Simulation summary

Pb2NiN2 in I4/mmm by vdW-DF2 → conventional cell volume 202.8 Å³, number of formula units Z 2, volume per atom 20.28 Å³